Calculated properties

Task: estimate the DFT (PBE) result for MgHfN$_{2}$ [I$\bar{4}$2d, no. 122].
Answer: unit cell volume 229.6 Å³, number of atoms in the cell 16 and volume per atom 14.35 Å³

Task: estimate the r2SCAN+rVV10 result for LiB$_{2}$C$_{2}$ [P$\bar{3}$m1, no. 164].
Answer: unit cell volume (5 atoms) 41.40 Å³